Simulation summary

* triclinic SrCo$_{2}$(AsO$_{4}$)$_{2}$ in P$\bar{1}$: r²SCAN+U unit cell volume (26 atoms) 334.1 Å³
* tetragonal TiSnO$_{4}$ in I$\bar{4}$m2: PET-OMat-S (machine-learned potential) unit cell volume (12 atoms) 157.1 Å³, volume per atom 13.09 Å³
* rhombohedral MoIr in R$\bar{3}$m: r2SCAN unit cell volume (hexagonal axes) 89.23 Å³, number of atoms in the cell 6, volume per atom 14.87 Å³
* orthorhombic CdHgZn$_{2}$Te$_{4}$ in Amm2: PET-OMat-S (machine-learned potential) volume of the conventional unit cell 527.0 Å³, number of formula units Z 2
* cubic HfTiTaMo in F$\bar{4}$3m: r2SCAN volume of the conventional unit cell 284.5 Å³, number of atoms in the cell 16
* monoclinic Ca$_{4}$Mg$_{2}$Co$_{3}$Rh in C2: HSE06 (remark: doubtful) cell volume 467.8 Å³, number of formula units Z 2
* trigonal InGaP$_{2}$ in P3m1: HSE06 volume of the conventional unit cell 91.87 Å³, number of formula units Z 1
* fluorite-type Al$_{2}$Cu: PBEsol unit cell volume (12 atoms) 189.0 Å³
* rhombohedral ordered Ge$_{1.5}$Si$_{1.5}$N$_{4}$ in R3: PET-MAD-S 1.6+D3(BJ) (machine-learned potential) unit cell volume (hexagonal axes) 431.6 Å³, number of atoms in the cell 42, volume per atom 10.28 Å³
* orthorhombic titanium(IV) nitride (Ti$_{3}$N$_{4}$) in Cmcm: r2SCAN unit cell volume 273.0 Å³, number of formula units Z 4
* InTe in C2/m: PET-OMAD-S (machine-learned potential) cell volume V 239.1 Å³, number of atoms in the cell 8
* monoclinic U$_{3}$N$_{5}$ in P2$_{1}$/c: r2SCAN cell volume V (64 atoms) 916.5 Å³
* tetragonal CoNi$_{2}$Ga in P4/mmm: HSE06 (remark: doubtful) volume of the unit cell 46.88 Å³, number of atoms in the cell 4
* rhombohedral NaICl$_{6}$ in R$\bar{3}$: r²SCAN-L cell volume V (hexagonal axes) 647.6 Å³, number of formula units Z 3
* WCoPt2 in Cmcm: optPBE-vdW unit cell volume (Z = 4) 232.2 Å³
* zircon-type YAsO4 in I41/amd: MACE-MPA-0 (machine-learned potential) cell volume (Z = 4) 329.3 Å³